Computed values

formula  space group  system  method  remark  formation energy from the elements [eV per atom]
SrCaIn4Sb2As2  P21/m  -  HSE06+D3  -  -0.6
Mo16TcNi31  Fmm2  nonmagnetic calculation  r2SCAN meta-GGA  -  0.0
RbAgZnSe2  Cmme  -  rSCAN  doubtful: it includes the strain energy of another functional's geometry  -0.8
Ba3ThSe7  Imm2  -  SCAN  -  -1.9